We ran B3LYP on NaCl-type thulium monotelluride (4f states included as valence states) and found that its calculated energy band gap is 1.51 eV. In the lab, TmTe (Fm-3m) shows a band gap of 0.3 eV (4f-5d gap).
When ScCrTaO7 [Ima2] is calculated with r²SCAN+rVV10, the magnetic moment is 0.00 μB/atom.
We ran r2SCAN on Tb12Os5C15 [P-62m] and found that its shear modulus G is 67.8 GPa, its elastic modulus is 173 GPa, its Poisson's ratio is 0.27, its calculated density is 9.95 g/cm3, its B is 126 GPa and its universal anisotropic index is 0.67.
When a substitutional C impurity at the P site in In4AsP3 [P-43m] (at the chemical potential limit most favorable to the defect) is calculated with r²SCAN+rVV10 with HSE06 band edges, the formation energy E_f of the defect with charge 0 for a Fermi level at the top of the valence band is 2.97 eV and the formation energy E_f of the defect with charge -1 for a Fermi level at the top of the valence band is 3.01 eV.
When a substitutional vanadium impurity at the Sb site in double perovskite Sr2SmSbO6 is calculated with r²SCAN with HSE06 band edges (remark: further charges may be stable), the emission linewidth at 300 K for hole capture by the -1 charge state is 0.63 eV.
We ran r2SCAN on platinum diselenide (PtSe2) [Cmcm] and found that its distance between the nearest platinum and selenium atoms is 2.49 Å.
We ran r2SCAN on a substitutional Be impurity at the Mg site in magnesium ditelluride (MgTe2) [Pnnm] (site fraction 1/16) and found that its calculated width of the largest electronic gap close to E_F is 0.964 eV and its calculated energy gap between occupied and unoccupied states is 0.964 eV.
We ran r²SCAN+rVV10 with HSE06 band edges on a Tl-on-Rb antisite in Rb3Tl2I5 [C2/m] (Wyckoff position 4i (0.2, 0, 0.8), at the chemical potential limit that most favours the defect) (remark: further charges may be stable) and found that its midgap formation energy is 0.00 eV.
When the Y self-interstitial in yttrium oxytelluride (Y2O2Te) [I4/mmm] is calculated with r²SCAN with HSE06 band edges (remark: further charges may be stable), the (3+/2+) charge transition level above the VBM is 0.76 eV, the (3+/2+) charge transition level below the CBM is 0.90 eV and the (2+/+) charge transition level above the VBM is 1.45 eV.
When Ta2S [Pbcm] (T/K = 300) is calculated with r2SCAN, the frequency at which the normalised accumulated lattice thermal conductivity reaches 50% is 56 cm^-1 and the frequency at which the normalised accumulated lattice thermal conductivity reaches 90% is 153 cm^-1.
We ran r2SCAN on Rb3ClBr2 [P-3m1] (with the lattice vectors of Cs3ClBr2) and found that its calculated energy band gap is 4.58 eV.
When a film of tetragonal AgAlS2 (103) on tetragonal AgGaS2 (103), lattice match 4 is calculated with r²SCAN+rVV10 with dielectric-dependent hybrid r²SCAN band edges (remark: not checked against measurements), the valence-band edge of AgAlS2 above that of AgGaS2 is -0.47 eV and the conduction-band edge of AgAlS2 above that of AgGaS2 is 0.69 eV.
We ran HSE06+D3 on chalcopyrite silver aluminium sulfide (temperature: 300) and found that its largest principal value of the lattice thermal conductivity tensor at 300 K (HSE06, phonon BTE) is 1.42 W/(m K), its average isotopically pure lattice thermal conductivity at 300 K (BTE, HSE06) is 1.36 W/(m K), its 4ph share of the total scattering rate of heat-carrying phonons at 300 K (HSE06 phonon BTE) is 32.0 %, its phonon mean-free-path at a normalised accumulated thermal conductivity of 0.5 at 300 K (Peierls–Boltzmann equation, HSE06) is 6.9 nm, its HSE06 lattice thermal conductivity in the a direction at 300 K from the phonon BTE is 1.42 W/(m K) and its b-axis lattice thermal conductivity at 300 K (HSE06, phonon BTE) is 1.42 W/(m K).
We ran r²SCAN+rVV10 with HSE06 band edges on tetragonal AgInS2 (110) covered by cubic Au (110) (remark: this method failed a lab check: a barrier's change between two metals on one substrate) and found that its E_c − E_F at the interface is 0.576 eV and its E_F − E_v at the interface is 0.878 eV.
When CuMg4O5 [C2/m] (at 600 K) is calculated with r2SCAN, the frequency at which the normalised accumulated lattice thermal conductivity reaches 50% is 89 cm^-1 and the frequency at which the normalised accumulated lattice thermal conductivity reaches 90% is 359 cm^-1.
When Ga3PSb2 [Pmm2] is calculated with PBEsol, the softest optical mode frequency at q = 0 (negative if unstable) is 44.80 cm^-1, the average lattice thermal conductivity at 300 K is 13.21 W/(m K) and the isotopically pure lattice thermal conductivity κ_pure at 300 K, averaged over x, y and z is 13.44 W/(m K).